First-principles data

formula	space group	method	remark	result
lanthanum fluoride selenide	P6$_3$/mmc	r2SCAN with HSE06 band edges	-	p-type doping limit above the VBM 0.84 eV; depth of the n-type pinning level below E$_C$ -1.02 eV
Ba$_2$ZnSi$_2$O$_7$	C2/c	r2SCAN with HSE06 band edges	only lower bounds	p-type doping limit above the VBM 1.21 eV; depth of the n-type pinning level below E$_C$ 0.81 eV
silver metaphosphate	P2$_1$/c	r2SCAN with HSE06 band edges	only lower bounds	p-type doping limit above the VBM 0.14 eV; depth of the n-type pinning level below E$_C$ 1.57 eV
MgBeSi$_2$P$_4$	I$\bar{4}$	r2SCAN with HSE06 band edges	-	p-type doping limit above the VBM 0.79 eV; depth of the n-type pinning level below E$_C$ -0.23 eV
Cu$_2$HgSiTeS$_3$	Cm	r2SCAN with HSE06 band edges	-	p-type doping limit above the VBM -0.02 eV; depth of the n-type pinning level below E$_C$ 0.57 eV
wurtzite zinc telluride	P6$_3$mc	r2SCAN+rVV10 with HSE06 band edges	-	p-type doping limit above the VBM -0.75 eV; depth of the n-type pinning level below E$_C$ 0.58 eV
ZnGa$_2$GeN$_4$	I$\bar{4}$2m	r2SCAN with HSE06 band edges	-	p-type doping limit above the VBM 1.76 eV; depth of the n-type pinning level below E$_C$ 0.28 eV
β-magnesium sulfate	-	r2SCAN with HSE06 band edges	only lower bounds	p-type doping limit above the VBM 1.25 eV
cadmium diarsenide	I4$_1$22	r2SCAN+rVV10 with HSE06 band edges	-	p-type doping limit above the VBM 0.12 eV; depth of the n-type pinning level below E$_C$ -0.42 eV
Ca$_2$Zr$_3$O$_8$	C2/m	r2SCAN with HSE06 band edges	only lower bounds	p-type doping limit above the VBM 1.81 eV; depth of the n-type pinning level below E$_C$ 0.07 eV
Y(SeO$_3$)F	P2$_1$/m	r2SCAN with HSE06 band edges	only lower bounds	p-type doping limit above the VBM 0.74 eV; depth of the n-type pinning level below E$_C$ 2.26 eV
Mg$_5$CdS$_6$	C2/m	r2SCAN with HSE06 band edges	-	p-type doping limit above the VBM 0.04 eV; depth of the n-type pinning level below E$_C$ 0.67 eV
BaLaAuSeS$_2$	Cmcm	r2SCAN+rVV10 with HSE06 band edges	-	p-type doping limit above the VBM 0.09 eV; depth of the n-type pinning level below E$_C$ 1.21 eV